Simulation summary

Q: What does r2SCAN give for Eu$_2$MgVO$_6$ (space group No. 12)?
A: The magnitude of C$_Q$(V) is 1.19 MHz and the highest nuclear quadrupole resonance frequency of vanadium is 0.235 MHz.

Task: estimate the r²SCAN+U result for La$_2$ZnMnO$_6$ (space group No. 14).
Answer: magnitude of C$_Q$(Zn) 0.814 MHz, highest nuclear quadrupole resonance frequency of zinc 0.215 MHz, electric field gradient V$_{zz}$ at Mn -0.29 ×10²¹ V/m², manganese electric field gradient (EFG) asymmetry parameter 0.32, magnitude of C$_Q$(Mn) 2.32 MHz and highest nuclear quadrupole resonance frequency of manganese 0.682 MHz

Q: What does r2SCAN give for NaLi$_3$Ti$_2$O$_6$ (space group No. 12)?
A: The magnitude of C$_Q$(Ti) is 8.98 MHz and the highest nuclear quadrupole resonance frequency of titanium is 1.92 MHz.

Task: estimate the r2SCAN result for La$_2$MgAlO$_6$ (space group No. 148).
Answer: magnitude of C$_Q$(Mg) 1.92 MHz, highest nuclear quadrupole resonance frequency of magnesium 0.575 MHz, electric field gradient V$_{zz}$ at Al 0.31 ×10²¹ V/m², aluminum electric field gradient (EFG) asymmetry parameter 0.00, magnitude of C$_Q$(Al) 1.11 MHz and highest nuclear quadrupole resonance frequency of aluminum 0.332 MHz

Task: estimate the r2SCAN result for Sr$_2$Cu$_4$Sb$_3$As (space group No. 115).
Answer: magnitude of C$_Q$(As) 141 MHz and highest nuclear quadrupole resonance frequency of arsenic 70.4 MHz

Q: What does r2SCAN give for Ca2LaCu9 (space group R-3m)?
A: The magnitude of C$_Q$(La) is 61.7 MHz and the highest nuclear quadrupole resonance frequency of lanthanum is 13.2 MHz.

Q: What does r2SCAN give for HfIrPtCu (space group No. 47)?
A: The magnitude of C$_Q$(Cu) is 13.8 MHz and the highest nuclear quadrupole resonance frequency of copper is 6.99 MHz.

Task: estimate the r2SCAN result for HfCu$_2$P$_2$ (space group No. 164).
Answer: magnitude of C$_Q$(Cu) 3.62 MHz, highest nuclear quadrupole resonance frequency of copper 1.81 MHz, electric field gradient V$_{zz}$ at P 0.57 ×10²¹ V/m² and phosphorus electric field gradient (EFG) asymmetry parameter 0.00

Q: What does r2SCAN give for HfRh$_6$Ge$_3$P (space group No. 187)?
A: The magnitude of C$_Q$(Ge) is 44.5 MHz, the highest nuclear quadrupole resonance frequency of germanium is 7.13 MHz, the electric field gradient V$_{zz}$ at P is -0.16 ×10²¹ V/m² and the phosphorus electric field gradient (EFG) asymmetry parameter is 0.00.

Q: What does r2SCAN give for VW$_2$Al (space group No. 40)?
A: The magnitude of C$_Q$(Al) is 1.75 MHz and the highest nuclear quadrupole resonance frequency of aluminum is 0.470 MHz.

Q: What does r2SCAN give for Mg6RuGa2 (space group P-62m)?
A: The magnitude of C$_Q$(Ga) is 29.8 MHz and the highest nuclear quadrupole resonance frequency of gallium is 14.9 MHz.

Q: What does r2SCAN give for Hf$_2$Ru$_5$B$_2$As (space group No. 127)?
A: The magnitude of C$_Q$(B) is 0.170 MHz, the highest nuclear quadrupole resonance frequency of boron is 0.087 MHz, the electric field gradient V$_{zz}$ at As is 8.03 ×10²¹ V/m², the arsenic electric field gradient (EFG) asymmetry parameter is 0.00, the magnitude of C$_Q$(As) is 60.4 MHz and the highest nuclear quadrupole resonance frequency of arsenic is 30.2 MHz.

Q: What does r2SCAN give for Pd$_6$CuZn (space group No. 123)?
A: The magnitude of C$_Q$(Zn) is 0.666 MHz and the highest nuclear quadrupole resonance frequency of zinc is 0.200 MHz.

Task: estimate the r2SCAN result for SrCaCuGeSi$_2$ (space group No. 69).
Answer: magnitude of C$_Q$(Ca) 0.150 MHz, highest nuclear quadrupole resonance frequency of calcium 0.029 MHz, electric field gradient V$_{zz}$ at Cu 5.24 ×10²¹ V/m², copper electric field gradient (EFG) asymmetry parameter 0.21, magnitude of C$_Q$(Cu) 27.9 MHz and highest nuclear quadrupole resonance frequency of copper 14.0 MHz

Q: What does r2SCAN give for Sc$_2$Rh$_5$In (space group No. 55)?
A: The magnitude of C$_Q$(In) is 81.4 MHz and the highest nuclear quadrupole resonance frequency of indium is 13.5 MHz.

Task: estimate the r2SCAN result for PdCuIn4 (space group I422).
Answer: magnitude of C$_Q$(Cu) 20.5 MHz, highest nuclear quadrupole resonance frequency of copper 10.3 MHz, electric field gradient V$_{zz}$ at In -8.05 ×10²¹ V/m², indium electric field gradient (EFG) asymmetry parameter 0.03, magnitude of C$_Q$(In) 150 MHz and highest nuclear quadrupole resonance frequency of indium 25.0 MHz